Calculated properties

1. monoclinic YNi<sub>3</sub>Cu<sub>9</sub> (C2/m, monoclinic): DFT-r2SCAN interband contribution to ε<sub>2</sub> at 0.5 eV 104, interband contribution to ε<sub>2</sub> at 0.75 eV 61, interband contribution to ε<sub>2</sub> at 1 eV 37, interband contribution to ε<sub>2</sub> at 1.25 eV 28, interband contribution to ε<sub>2</sub> at 1.5 eV 25, interband contribution to ε<sub>2</sub> at 2 eV 19
2. hexagonal ScZnGa (P6<sub>3</sub>mc, hexagonal): DFT-r2SCAN interband contribution to ε<sub>2</sub> at 3 eV 13, interband contribution to ε<sub>2</sub> at 5 eV 13
3. tetragonal Ag<sub>3</sub>ZnGa<sub>12</sub> (P4/mmm, tetragonal): DFT-r2SCAN interband contribution to ε<sub>2</sub> at 0.5 eV 98, interband contribution to ε<sub>2</sub> at 0.75 eV 52, interband contribution to ε<sub>2</sub> at 1 eV 55, interband contribution to ε<sub>2</sub> at 1.25 eV 52, interband contribution to ε<sub>2</sub> at 1.5 eV 43, interband contribution to ε<sub>2</sub> at 2 eV 22
4. tetragonal BaNiAgP (P4/nmm, tetragonal): DFT-r2SCAN interband contribution to ε<sub>2</sub> at 0.5 eV 48, interband contribution to ε<sub>2</sub> at 0.75 eV 28, interband contribution to ε<sub>2</sub> at 1 eV 16, interband contribution to ε<sub>2</sub> at 1.25 eV 11, interband contribution to ε<sub>2</sub> at 1.5 eV 10, interband contribution to ε<sub>2</sub> at 2 eV 8.5
5. monoclinic Y<sub>6</sub>CP<sub>2</sub>Se<sub>3</sub> (C2/m, monoclinic): DFT-r2SCAN interband contribution to ε<sub>2</sub> at 3 eV 5.6, interband contribution to ε<sub>2</sub> at 5 eV 7.9
6. orthorhombic Ba<sub>2</sub>Ag<sub>5</sub>In<sub>4</sub> (Fmmm, orthorhombic): DFT-r2SCAN interband contribution to ε<sub>2</sub> at 0.5 eV 48, interband contribution to ε<sub>2</sub> at 0.75 eV 52, interband contribution to ε<sub>2</sub> at 1 eV 41, interband contribution to ε<sub>2</sub> at 1.25 eV 30, interband contribution to ε<sub>2</sub> at 1.5 eV 25, interband contribution to ε<sub>2</sub> at 2 eV 18
7. Lu2BiO2 (I4/mmm): DFT-r2SCAN interband contribution to ε<sub>2</sub> at 3 eV 1.2, interband contribution to ε<sub>2</sub> at 5 eV 9.1
8. tetragonal Ni<sub>4</sub>Pt<sub>5</sub>Ag (P4/mmm, tetragonal): DFT-r2SCAN interband contribution to ε<sub>2</sub> at 0.5 eV 94, interband contribution to ε<sub>2</sub> at 0.75 eV 58, interband contribution to ε<sub>2</sub> at 1 eV 43, interband contribution to ε<sub>2</sub> at 1.25 eV 34, interband contribution to ε<sub>2</sub> at 1.5 eV 30, interband contribution to ε<sub>2</sub> at 2 eV 20
9. Mg6AuIn (P4/mmm): DFT-r2SCAN interband contribution to ε<sub>2</sub> at 0.5 eV 148, interband contribution to ε<sub>2</sub> at 0.75 eV 47, interband contribution to ε<sub>2</sub> at 1 eV 29, interband contribution to ε<sub>2</sub> at 1.25 eV 32, interband contribution to ε<sub>2</sub> at 1.5 eV 38, interband contribution to ε<sub>2</sub> at 2 eV 18
10. RhZn6 (Cmmm): DFT-r2SCAN interband contribution to ε<sub>2</sub> at 0.5 eV 59, interband contribution to ε<sub>2</sub> at 0.75 eV 45, interband contribution to ε<sub>2</sub> at 1 eV 36, interband contribution to ε<sub>2</sub> at 1.25 eV 24, interband contribution to ε<sub>2</sub> at 1.5 eV 17, interband contribution to ε<sub>2</sub> at 2 eV 13
11. Mg6Au5Ge (Cmmm): DFT-r2SCAN interband contribution to ε<sub>2</sub> at 3 eV 3.1, interband contribution to ε<sub>2</sub> at 5 eV 3.6
12. Ni3PtSi2 (P4mm): DFT-r2SCAN interband contribution to ε<sub>2</sub> at 3 eV 16, interband contribution to ε<sub>2</sub> at 5 eV 8.5
13. hexagonal BaAlSi (P-6m2, hexagonal): DFT-r2SCAN interband contribution to ε<sub>2</sub> at 3 eV 13, interband contribution to ε<sub>2</sub> at 5 eV 8.3
14. orthorhombic Ca<sub>3</sub>Rh<sub>2</sub>Pt<sub>2</sub>Ge<sub>4</sub> (Immm, orthorhombic): DFT-r2SCAN interband contribution to ε<sub>2</sub> at 0.5 eV 64, interband contribution to ε<sub>2</sub> at 0.75 eV 37, interband contribution to ε<sub>2</sub> at 1 eV 27, interband contribution to ε<sub>2</sub> at 1.25 eV 28, interband contribution to ε<sub>2</sub> at 1.5 eV 24, interband contribution to ε<sub>2</sub> at 2 eV 15
15. CaIr6Ga12 (R-3m): DFT-r2SCAN interband contribution to ε<sub>2</sub> at 0.5 eV 50, interband contribution to ε<sub>2</sub> at 0.75 eV 44, interband contribution to ε<sub>2</sub> at 1 eV 30, interband contribution to ε<sub>2</sub> at 1.25 eV 20, interband contribution to ε<sub>2</sub> at 1.5 eV 14, interband contribution to ε<sub>2</sub> at 2 eV 17
16. Th7Ru3 (P63mc): DFT-r2SCAN interband contribution to ε<sub>2</sub> at 3 eV 16, interband contribution to ε<sub>2</sub> at 5 eV 9.5